Simulation summary

| formula | space group | method | result |
|---|---|---|---|
| Cu₃S₃Sc | R3̄, No. 148 | DFT-r2SCAN | electron density of states mass 3.2 m_e; effective density of conduction states at 300 K 1.5e+20 per cm³; distance to the next conduction band 0.09 eV; hole mass 0.67 m_e; hole density of states mass 1.3 m_e; effective density of valence states at 300 K 3.6e+19 per cm³ |
| Cu17Mg7O24 | Pmm2 | DFT-r2SCAN | electron density of states mass 2.0 m_e; effective density of conduction states at 300 K 7e+19 per cm³; distance to the next conduction band of its spin 0.39 eV; distance to the conduction bottom of the other spin 0.44 eV; hole mass 2.2 m_e; hole density of states mass 1.3 m_e |
| FeO₈Ta₂Zn₂ | C2/c, No. 15 | r²SCAN+U | electron density of states mass 5.8 m_e; effective density of conduction states at 300 K 3.5e+20 per cm³; distance to the next conduction band of its spin 0.06 eV; hole density of states mass 26 m_e; effective density of valence states at 300 K 3.4e+21 per cm³; distance to the next valence band of its spin 1.25 eV |
| C22H8F14N2O4 | P-1 | r²SCAN+rVV10 | electron density of states mass 4.7 m_e; effective density of conduction states at 300 K 2.6e+20 per cm³; distance to the next conduction band 1.59 eV; hole mass 17 m_e; hole density of states mass 11 m_e; effective density of valence states at 300 K 9.4e+20 per cm³ |
| Ag₂Te₃Ti | C2/m, No. 12 | r²SCAN+rVV10 | electron density of states mass 3.1 m_e; effective density of conduction states at 300 K 1.4e+20 per cm³; distance to the next conduction band 0.17 eV; hole mass 0.25 m_e; hole density of states mass 0.44 m_e; effective density of valence states at 300 K 7.2e+18 per cm³ |
| Br₅CdKMn | C2/c, No. 15 | r²SCAN+U+rVV10 | electron density of states mass 0.48 m_e; effective density of conduction states at 300 K 8.5e+18 per cm³; distance to the next conduction band of its spin 0.48 eV; hole mass 5.1 m_e; hole density of states mass 6.5 m_e; effective density of valence states at 300 K 4.1e+20 per cm³ |
| Ba₄Na₂O₁₁W₂ | Amm2, No. 38 | DFT-r2SCAN | electron density of states mass 2.5 m_e; effective density of conduction states at 300 K 1e+20 per cm³; distance to the next conduction band 0.04 eV; hole mass 6.4 m_e; hole density of states mass 8.2 m_e; effective density of valence states at 300 K 5.8e+20 per cm³ |
| C10H12N2O | P-1 | r²SCAN+rVV10 | electron density of states mass 4.0 m_e; effective density of conduction states at 300 K 2e+20 per cm³; distance to the next conduction band 0.05 eV; hole mass 11 m_e; hole density of states mass 8.0 m_e; effective density of valence states at 300 K 5.6e+20 per cm³ |
| Cl₉Cs₃Li₂Pu | P3̄m1, No. 164 | r²SCAN+rVV10 | electron density of states mass 6.9 m_e; effective density of conduction states at 300 K 4.6e+20 per cm³; distance to the next conduction band of its spin 0.19 eV; distance to the conduction bottom of the other spin 1.07 eV; hole mass 2.9 m_e; hole density of states mass 6.7 m_e |
| Cl₅Cs₂SU | I4mm, No. 107 | r²SCAN+U | electron density of states mass 14 m_e; effective density of conduction states at 300 K 1.3e+21 per cm³; distance to the next conduction band of its spin 0.00 eV; hole mass 5.4 m_e; hole density of states mass 6.6 m_e; effective density of valence states at 300 K 4.2e+20 per cm³ |
| CeCl₆KTl₂ | P2₁/c, No. 14 | r²SCAN+U | electron density of states mass 34 m_e; effective density of conduction states at 300 K 4.9e+21 per cm³; distance to the next conduction band of its spin 0.00 eV; distance to the conduction bottom of the other spin 0.82 eV; hole density of states mass 22 m_e; effective density of valence states at 300 K 2.7e+21 per cm³ |
| Br₇NaSr₃ | Cmcm, No. 63 | r²SCAN+rVV10 | electron density of states mass 0.37 m_e; effective density of conduction states at 300 K 5.5e+18 per cm³; distance to the next conduction band 0.61 eV; hole mass 1.4 m_e; hole density of states mass 6.8 m_e; effective density of valence states at 300 K 4.4e+20 per cm³ |
| Tl4ScBr7 | C2/m | r²SCAN+rVV10 | electron density of states mass 5.4 m_e; effective density of conduction states at 300 K 3.2e+20 per cm³; distance to the next conduction band 0.02 eV; hole mass 1.3 m_e; hole density of states mass 2.0 m_e; effective density of valence states at 300 K 6.9e+19 per cm³ |
| Cd₄MgS₅ | R3m, No. 160 | r²SCAN+rVV10 | electron density of states mass 0.19 m_e; effective density of conduction states at 300 K 2e+18 per cm³; distance to the next conduction band 0.97 eV; hole mass 1.2 m_e; hole density of states mass 2.3 m_e; effective density of valence states at 300 K 8.5e+19 per cm³ |
| ErPN2 | P21/m | DFT-r2SCAN | electron density of states mass 0.63 m_e; effective density of conduction states at 300 K 1.2e+19 per cm³; distance to the next conduction band 1.89 eV; hole mass 0.47 m_e; hole density of states mass 1.5 m_e; effective density of valence states at 300 K 4.5e+19 per cm³ |
| AlO₆ScZn₃ | R3m, No. 160 | DFT-r2SCAN | electron density of states mass 0.38 m_e; effective density of conduction states at 300 K 5.8e+18 per cm³; distance to the next conduction band 1.27 eV; hole mass 2.3 m_e; hole density of states mass 4.3 m_e; effective density of valence states at 300 K 2.2e+20 per cm³ |